Q: What does r²SCAN+rVV10 with HSE06 band edges give for interstitial Cr in zinc-blende InP (F-43m) (remark: further charges may be stable)?
A: The unpaired electrons (charge +2) is 4 and the unpaired electrons (charge +1) is 5.

Q: What does r2SCAN give for CuHg2AlS4 (I-4)?
A: The highest phonon frequency is 451 cm-1, the highest longitudinal phonon frequency at gamma is 448 cm-1, the mean phonon frequency is 197 cm-1, the Debye temperature of the mean phonon frequency is 377 K, the widest phonon gap is 65 cm-1 and the zero point energy is 36.6 meV/atom.

Q: What does PET-OMAD-S (machine-learned potential) give for GaSbO4 (P2/c)?
A: The shear modulus (Hill average) is 93.65 GPa, the Young's modulus (Hill average) is 241.3 GPa, the Poisson's ratio (Hill average) is 0.288, the longitudinal speed of sound in a polycrystal is 6.896 km/s, the transverse speed of sound in a polycrystal is 3.760 km/s and the elastic Debye temperature is 567.1 K.

Q: What does BEEF-vdW give for ordered Sr2Ir2GaSi0.5Ge0.5 (I4mm)?
A: The formation energy is -0.59 eV/atom.

Task: estimate the r2SCAN result for Y6Pd5Sn (Cmmm).
Answer: plasma frequency 3.70 eV, rms Fermi velocity 4.32 ×10⁵ m/s, resistivity times mean free path 16.9 ×10⁻¹⁶ Ω m², lowest plasma frequency 3.58 eV, highest plasma frequency 3.91 eV and resistivity times mean free path along best axis 15.8 ×10⁻¹⁶ Ω m²

Q: What does r²SCAN+SOC give for niobium sesquioxide (Nb2O3) (R-3)?
A: The valence spin splitting is 0.00 meV, the valence spin splitting coefficient α is 0.00 eV Å, the conduction spin splitting is 0.00 meV and the conduction spin splitting coefficient α is 0.00 eV Å.

Task: estimate the r²SCAN+rVV10 result for LiTl3Ga2I6 (C2/m).
Answer: field gradient Vzz (Li) 0.025 ×10²¹ V/m², field gradient's asymmetry (Li) 0.19, quadrupole coupling size (Li) 0.024 MHz, highest NQR line (Li) 0.012 MHz, field gradient Vzz (Ga) 0.45 ×10²¹ V/m² and field gradient's asymmetry (Ga) 0.50

Q: What does r²SCAN+rVV10 give for Ti (0001) deposited on RbI (100), fit 3 (remark: this method failed a lab check: work of separation)?
A: The work of separation is 0.532 J/m².

Task: estimate the r2SCAN result for NaAgGa2O4 (P21) (spin polarisation off).
Answer: density 5.19 g/cm³ and cohesive energy 4.32 eV/atom

Task: estimate the HSE06 result for CdCoBr4 (C2221).
Answer: theoretical least direct gap 3.93 eV

Task: estimate the a fit to the RPA's screening (on r²SCAN's bands) result for NaAlTe2 (I4/mcm).
Answer: inverse range of the screening 1.13 Å⁻¹

Q: What does PBEsol give for HgHF (P4/nmm)?
A: The density of states within about 0.2 eV of the Fermi level is 0.177 states/eV per atom.